Simulation summary

CaAu4Ag2 (space group #139) by r²SCAN -> cell volume (14 atoms) 274.6 Å³, volume per atom 19.62 Å³